Calculated properties

P6/mmm YSi<sub>2</sub>(10-10)/P6<sub>3</sub>/mmc BN(0001) Schottky contact by r²SCAN+rVV10 with HSE06 band edges (remark: this method failed a lab check: a barrier's change between two metals on one substrate) => n-SBH 3.15 eV, p-SBH 2.37 eV
monoclinic Co<sub>2</sub>Ir (Cm, no. 8) by DFT-r2SCAN => intraband plasma frequency 4.86 eV, rms band velocity at the Fermi level 3.76 ×10⁵ m/s, figure of merit ρ<sub>0λ</sub> 9.06 ×10⁻¹⁶ Ω m², ω<sub>p</sub>,min 4.21 eV, largest principal plasma frequency 5.58 eV, product of resistivity and electron mean free path along the most favourable axis 7.70 ×10⁻¹⁶ Ω m²
trigonal TiTa<sub>3</sub>Cr<sub>8</sub> (P3m1, no. 156) by DFT-r2SCAN => formation energy 0.07 eV/atom
cubic SrPbFeBiO<sub>6</sub> (F-43m, no. 216), on the lattice of SrPbFeNbO6 by DFT-PBEsol => net magnetization 0.29 μB per atom
trigonal Y<sub>3</sub>N<sub>2</sub>S (P-3m1, no. 164) by DFT-r2SCAN => lowest principal plasma energy 1.58 eV, plasma frequency anisotropy ω<sub>p</sub>,mid/ω<sub>p</sub>,max along the principal axes 1, solar absorption efficiency of a flat surface 56 %, visible light transmittance of a film 200 nm thick 12 %, LSPR quality factor −ε′/ε″ (λ = 555 nm) 0.00, reflectivity at 555 nm 11 %
Ca4Cd (I4/m) by DFT-r2SCAN => formation energy -0.14 eV/atom
rhombohedral ordered Ga<sub>0.4</sub>Al<sub>0.6</sub>P<sub>0.4</sub>Sb<sub>0.6</sub> (R3m, no. 160), at 1.5 GPa by PET-OMAD-S+D3(BJ) (machine-learned potential) => lowest optical-branch frequency at the BZ center (negative for an imaginary mode) 32.44 cm⁻¹
monoclinic K<sub>2</sub>ZnPbO<sub>4</sub> (P2/m, no. 10) by DFT-PBEsol => bulk modulus B 89 GPa
hexagonal Ti<sub>4</sub>SnC<sub>2</sub>S (P-6m2, no. 187) by DFT-r2SCAN => imaginary part of the interband dielectric function at 0.5 eV 46, imaginary part of the interband dielectric function at 0.75 eV 42, imaginary part of the interband dielectric function at 1 eV 32, imaginary part of the interband dielectric function at 1.25 eV 26, imaginary part of the interband dielectric function at 1.5 eV 28, imaginary part of the interband dielectric function at 2 eV 18
P6<sub>3</sub>/mmc Ru(0001) with a Fm-3m Ni(111) overlayer by r²SCAN+rVV10 => ideal work of separation (W<sub>sep</sub>) 4.78 J/m², shortest interfacial contact distance 2.38 Å, Φ(Ni) − Φ(Ru) 0.05 eV
monoclinic C<sub>8</sub>H<sub>4</sub>F<sub>3</sub>N (P2<sub>1</sub>/c, no. 14), Va<sub>F</sub> center, site 4e at 0.2 0.61 0.25 by DFT-HSE06 => (+/0) charge transition level above the VBM 1.39 eV, donor ionization energy (+/0) 3.37 eV, acceptor ionization energy (0/−) 4.31 eV, (0/−) charge transition level below the CBM 0.46 eV
tetragonal MgSnGeCl<sub>6</sub> (P4<sub>2</sub>nm, no. 102) by r²SCAN+rVV10 => E_above_hull 83 meV atom⁻¹, E<sub>coh</sub> 3.30 eV/atom, theoretical density 3.02 g/cm³, E<sub>form</sub> (SOC) -1.383 eV/atom
monoclinic ordered WS<sub>1.2</sub>Se<sub>0.8</sub> (Cm, no. 8) by r²SCAN+D3(BJ) => mean W-site bond distance (CN = 6) 2.454 Å
orthorhombic K<sub>2</sub>SrCl<sub>4</sub> (Pbam, no. 55) by r²SCAN + SOC => spin splitting ΔE<sub>VB</sub> 0.00 meV, spin-splitting coefficient α<sub>VB</sub> 0.00 eV Å, magnitude of the conduction-band spin splitting 0.00 meV, spin-splitting strength α in the conduction band 0.00 eV Å
monoclinic Au<sub>3</sub>In<sub>4</sub> (C2/m, no. 12) by DFT-r2SCAN => Au 5d partial density of states at the Fermi level per eV per Au atom 0.068, In 5s partial density of states at the Fermi level per eV per In atom 0.083, In 5p partial density of states at the Fermi level per eV per In atom 0.42
rhombohedral Pb<sub>3</sub>GeS<sub>3</sub>Se (R3m, no. 160) by DFT-r2SCAN => theoretical density 7.040 g/cm³, mean nearest-neighbour distance 2.865 Å, unit cell dimension a 4.146 Å, c 41.32 Å, mean Ge-site bond distance (CN = 6) 2.800 Å
monoclinic Rb<sub>2</sub>ZrCl<sub>2</sub>I<sub>4</sub> (C2/m, no. 12) by DD-r²SCANH => calculated minimum direct band gap 4.019 eV
hexagonal LaMgZn(10-10) surface (P-62m, no. 189), top layer La, then Zn by DFT-r2SCAN => direction-averaged surface stress (tensile positive) 0.7 N/m
monoclinic CoNi<sub>3</sub>Al<sub>2</sub> (P2/m, no. 10) by DFT-PBEsol => volume 11.2 Å³ per atom
monoclinic WRhIr (P2<sub>1</sub>/m, no. 11) by DFT-r2SCAN => EFG tensor eigenvalue V<sub>zz</sub> for W -6.78 ×10²¹ V/m², EFG tensor eigenvalue V<sub>zz</sub> for Rh -1.99 ×10²¹ V/m², asymmetry parameter of the electric field gradient at Rh 0.02
tetragonal BaSe<sub>2</sub>S (P-42<sub>1</sub>m, no. 113) by r²SCAN+rVV10 => energy spacing of the two uppermost valence bands 0.00 eV
ZnSc2O4 (Fd-3m) by DFT-r2SCAN => F<sub>vib</sub>(50 K) 66 meV atom⁻¹, F<sub>vib</sub>(100 K) 65 meV atom⁻¹, F<sub>vib</sub>(200 K) 58 meV atom⁻¹, F<sub>vib</sub>(298 K) 43 meV atom⁻¹, F<sub>vib</sub>(600 K) -37 meV atom⁻¹, F<sub>vib</sub>(1000 K) -200 meV atom⁻¹
trigonal Ba<sub>2</sub>SrSb<sub>2</sub> (P-3m1, no. 164) by DFT-r2SCAN => electron effective mass 0.40 m0
TiGeO4 (Cmmm), at 600 K by DFT-r2SCAN => median v<sub>g</sub> of heat-carrying phonons along the κ<sub>max</sub> direction 4.4 km s⁻¹, median lifetime of phonons carrying heat along the best-conducting direction 1.3 ps